We ran PET-OMAD-S+D3(BJ) (machine-learned potential) on monoclinic Li2CdGeSe2Te2 [C2] and found that its cell volume V is 416.0 Å³ and its number of atoms in the cell is 16.

We ran r2SCAN meta-GGA on orthorhombic ZrSnGeSiO8 [Imm2] and found that its cell volume V (Z = 2) is 252.4 Å³.

We ran DFT (PBEsol) on rhombohedral Eu2InAl3 [R-3m] and found that its cell volume V (hexagonal axes, 18 atoms) is 398.9 Å³.

We ran HSE06 hybrid DFT on triclinic Sr7Ag8Sn(AsO4)8 [P1] and found that its cell volume V (56 atoms) is 849.5 Å³ and its volume per atom is 15.17 Å³.

We ran AM05 on Mg3Rh2Ni [Cmmm] and found that its cell volume V is 172.3 Å³ and its number of formula units Z is 2.

When cubic LiWIn26P26 [F-43m] is calculated with r2SCAN+rVV10, the cell volume V is 5532 Å³ and the number of atoms in the cell is 216.

We ran MACE-MPA-0 (machine-learned potential) on cubic Cs2WI6 [Fm-3m] and found that its cell volume V (36 atoms) is 1684 Å³ and its volume per atom is 46.78 Å³.

When monoclinic Ni2Pt2Al [C2/m] is calculated with HSE06 hybrid DFT, the cell volume V is 130.0 Å³ and the number of atoms in the cell is 10.

We ran r2SCAN+D3(BJ) on orthorhombic Ge7C [Amm2] and found that its cell volume V is 317.4 Å³, its number of atoms in the cell is 16 and its volume per atom is 19.84 Å³.

When Ba2Sr2Ta3NbO14 [Cm] is calculated with r2SCAN meta-GGA, the cell volume V is 634.9 Å³, the number of formula units Z is 2 and the volume per atom is 14.43 Å³.

When monoclinic VP4 [C2/c] is calculated with r2SCAN meta-GGA, the cell volume V is 331.8 Å³, the number of atoms in the cell is 20 and the volume per atom is 16.59 Å³.

When orthorhombic YNiB2 [Amm2] is calculated with DFT-LDA, the cell volume V is 103.0 Å³ and the number of atoms in the cell is 8.

We ran r2SCAN meta-GGA on half-Heusler ZrCoBi and found that its cell volume V is 236.5 Å³ and its number of atoms in the cell is 12.

When monoclinic Ba7SrPb6Ti2O24 [Cm] is calculated with HSE06 hybrid DFT, the cell volume V is 1181 Å³ and the number of formula units Z is 2.

We ran DFT-LDA on hexagonal B2Cl3I3 [P-6] (remark: doubtful: it relaxed to a cell whose proportions differ from the given one's by over 8%) and found that its cell volume V (8 atoms) is 247.3 Å³.

We ran DFT (PBEsol) on orthorhombic ScAgHfS4 [Imma] and found that its cell volume V is 592.3 Å³ and its number of atoms in the cell is 28.

When monoclinic Mg2Cd4S2Te3Se [C2] is calculated with DFT (PBEsol), the cell volume V (24 atoms) is 564.8 Å³.

When tetragonal ScRu2Si2 [I4/mmm] is calculated with r2SCAN+rVV10, the cell volume V (10 atoms) is 155.7 Å³.

When orthorhombic ZnGeO3 [Pmma] is calculated with r2SCAN+rVV10, the cell volume V is 114.8 Å³ and the number of formula units Z is 2.

When cubic AgNbO3 [Fd-3m] is calculated with r2SCAN meta-GGA, the cell volume V (80 atoms) is 1130 Å³ and the volume per atom is 14.13 Å³.

We ran r2SCAN+rVV10 on tetragonal LiCO2Br [I4/m] and found that its cell volume V (Z = 8) is 780.4 Å³ and its volume per atom is 19.51 Å³.

We ran SevenNet-0 (machine-learned potential) on tetragonal Hf2CN [P4/mmm] and found that its cell volume V (Z = 1) is 48.40 Å³.

We ran r2SCAN meta-GGA on rhombohedral PdPt3Sb8 [R-3] and found that its cell volume V (hexagonal axes, 36 atoms) is 827.6 Å³.

We ran DFT (PBE) on monoclinic Ti5NiPd2Si8 [Pm] and found that its cell volume V is 234.6 Å³, its number of formula units Z is 1 and its volume per atom is 14.66 Å³.